Au2 Ti1 Zn1 (P4/mmm)
functional: r²SCAN
conventional cell volume (Z = 1): 65.20 Å³
volume per atom: 16.30 Å³